Formula; Symmetry; System; Method; Remark; Result
cubic Mg2RuH6; Fm-3m, #225; at a pressure of 3 GPa; MS2; -; volume 7.7 Å³ per atom
orthorhombic Ba2Nb2O7; Cmc21, #36; -; DFT-r2SCAN; -; "elastic constant (C11) 270 GPa; elastic constant (C12) 45.0 GPa; elastic constant (C13) 109 GPa; elastic constant (C22) 113 GPa; elastic constant (C23) 5.9 GPa; elastic constant (C33) 104 GPa"
hexagonal ScBe5; P6/mmm, #191; -; DFT-r2SCAN; -; "reflectance (450 nm) 43 %; reflectance (550 nm) 46 %; reflectance (633 nm) 48 %; reflectance (650 nm) 47 %"
tetragonal CaLa2Fe3Ru3Si6; I-4m2, #119; u: 7.6, double counting: fixed, bands: r2scan, kelvin: 600; r2SCAN+DMFT at 600 K with U = 7.6 eV and a fixed double counting; -; magnetic ions' share of the states at the poorer edge of the gap by DMFT, taken as 0 if there is no gap or a wide band sets it 0.00 %
cubic YH2 (111) on orthorhombic Hf3AlN (001); -; -; r2SCAN+rVV10; -; "work of separation 1.85 J/m²; shortest distance across 1.93 Å; contact potential -1.16 eV"
CuInW2O8; C2/c; Cu on In's site; r2SCAN with HSE06 band edges; further charges may be stable; emission width at 300 K (electron capture at charge -1) 0.31 eV
manganese(II) orthosilicate olivine; -; 300 K; r2SCAN+U; -; "frequency below which heat is carried in 100 nm grains (50%) 81 cm-1; frequency below which heat is carried in 100 nm grains (90%) 243 cm-1"
Fe2Pd; Fd-3m; -; DFT-r2SCAN; -; energy of formation -0.01 eV per atom